[DFT-PBEsol] Mn4FeNi5 (space group P4/mmm, #123): unit cell volume (Z = 1) = 116.5 Å³, volume per atom = 11.65 Å³
[PW91] hexagonal close-packed titanium: unit cell volume (2 atoms) = 34.59 Å³
[DFT-r2SCAN] BiSbO3 (space group R-3, #148): unit cell volume (hexagonal axes, Z = 6) = 482.4 Å³
[DFT-PBEsol] hexagonal vanadium disilicide: conventional cell volume = 112.9 Å³, number of formula units Z = 3
[optB88-vdW] β-cristobalite silicon(IV) oxide (space group I-42d, #122): unit cell volume = 175.1 Å³, number of atoms in the cell = 12, volume per atom = 14.59 Å³
[rigid-ion Morse (force field)] Ge2Si3O10 (space group C2, #5): cell volume (30 atoms) = 714.2 Å³
[optB88-vdW] Pb4(BO3)2(SO4) (space group P21/c, #14): volume of the unit cell = 1008 Å³, number of atoms in the cell = 68
[OFR2] Zr2Mo (space group Fmmm, #69): unit-cell volume = 238.2 Å³, number of formula units Z = 4, volume per atom = 19.85 Å³
[DFT-HSE06] KYTe2 (space group R-3m): unit cell volume (hexagonal axes) = 428.0 Å³, number of formula units Z = 3
[DFT-r2SCAN] Sc2Co3Si5 (space group C2/c, #15): conventional cell volume (40 atoms) = 541.2 Å³
[DFT-PBEsol] AlZn (space group P-6m2, #187): unit cell volume = 30.95 Å³, number of formula units Z = 1, volume per atom = 15.48 Å³
[Hartree-Fock] Al2Si2S5O (space group Cm, #8): volume of the conventional unit cell (Z = 2) = 363.1 Å³
[DFT-HSE06] Sc2SiO5 (scandium monosilicate) (space group Cmc21, #36): volume of the unit cell (Z = 4) = 367.3 Å³
[DFT-HSE06] BaSrZrS2Te2 (space group Cmcm, #63): unit-cell volume (Z = 4) = 857.6 Å³, volume per atom = 30.63 Å³
[DFT-r2SCAN] Al3BC (space group P63/mmc): volume of the conventional unit cell = 120.8 Å³, number of formula units Z = 2
[DFT-PBEsol] Cu7In (space group Fm-3m, #225): cell volume V = 400.5 Å³, number of formula units Z = 4